With DFT-r2SCAN, we obtain for the Ba4H6O (201) surface (No. 137) a valence band maximum below the vacuum level of 4.46 eV.
Calculations on a Zn_Be center in ZnBe3Te4 (No. 215) (in the growth limit that most favours this defect) with r2SCAN with HSE06 band edges yield a defect formation energy at mid-gap of 0.04 eV.